Simulation summary

PBEsol+DMFT gives TiWGe4 (space group F222) an electronic specific heat coefficient of 5.976 mJ/(mol K²).
PBEsol+DMFT predicts that Hf2Pt3Rh (space group P4mm, #99) has an electronic specific heat coefficient of 10.122 mJ/(mol K²).
PBEsol+DMFT gives Co4IrPd3 (space group Immm, #71) an electronic specific heat coefficient of 164.72 mJ/(mol K²).
PBEsol+DMFT gives BaSrRu2O6 (space group P63/mmc) (at 2 GPa) an electronic specific heat coefficient of 37.25 mJ/(mol K²).
PBEsol+DMFT predicts that Al5Fe4Ir (space group P4/mmm, #123) (+1.6% (001) biaxial strain, out-of-plane dimension fixed) has an electronic specific heat coefficient of 50.26 mJ/(mol K²).
PBEsol+DMFT gives Co6LiZnGa4 (space group I4/mmm) an electronic specific heat coefficient of 20.35 mJ/(mol K²).
PBEsol+DMFT gives Ta7V (space group Pmmm, #47) (ε_biax = -1.6% in the (100) plane) an electronic specific heat coefficient of 28.776 mJ/(mol K²).
PBEsol+DMFT predicts that FeRh2S4 (space group P-1, #2) (+2% [001] uniaxial strain) has an electronic specific heat coefficient of 20.909 mJ/(mol K²).
PBEsol+DMFT gives AlInNTi2 (space group P2/m, #10) (periodic 1/1 multilayer) an electronic specific heat coefficient of 6.715 mJ/(mol K²).
PBEsol+DMFT predicts that Nb3Ru (space group P4/mmm, #123) has an electronic specific heat coefficient of 5.672 mJ/(mol K²).
PBEsol+DMFT gives CuNiTe (space group F-43m, #216) (P = 20 GPa) an electronic specific heat coefficient of 3.270 mJ/(mol K²).
PBEsol+DMFT predicts that MoO8Pb3 (space group Immm, #71) has an electronic specific heat coefficient of 5.40 mJ/(mol K²).
PBEsol+DMFT predicts that V3S2 (space group I4/mmm) has an electronic specific heat coefficient of 9.435 mJ/(mol K²).
PBEsol+DMFT predicts that CoPtRuV (space group Pmmm, #47) has an electronic specific heat coefficient of 7.580 mJ/(mol K²).
PBEsol+DMFT predicts that Co2N (space group Pnnm) has an electronic specific heat coefficient of 14.337 mJ/(mol K²).
PBEsol+DMFT predicts that IrSbTa5V (space group Pmm2, #25) has an electronic specific heat coefficient of 17.080 mJ/(mol K²).
PBEsol+DMFT predicts that Co4Fe4Ga4NbTa3 (space group P-43m, #215) (P = 2 GPa) has an electronic specific heat coefficient of 92.46 mJ/(mol K²).
PBEsol+DMFT predicts that CoTe5 (space group P2/m, #10) (P = 2 GPa) has an electronic specific heat coefficient of 10.260 mJ/(mol K²).
PBEsol+DMFT predicts that CMo4P (space group I422, #97) has an electronic specific heat coefficient of 11.766 mJ/(mol K²).
PBEsol+DMFT predicts that RhSi2Zn (space group P4/nmm, #129) has an electronic specific heat coefficient of 2.776 mJ/(mol K²).
PBEsol+DMFT gives Cs2Fe4SSe3 (space group Amm2, #38) an electronic specific heat coefficient of 13.79 mJ/(mol K²).
PBEsol+DMFT predicts that Co2Hf4NiPt (space group Pm, #6) (periodic 1/1 multilayer) has an electronic specific heat coefficient of 14.776 mJ/(mol K²).
PBEsol+DMFT predicts that GaMgRu (space group I4mm, #107) has an electronic specific heat coefficient of 3.267 mJ/(mol K²).
PBEsol+DMFT predicts that CNi3 (space group P6322, #182) has an electronic specific heat coefficient of 7.296 mJ/(mol K²).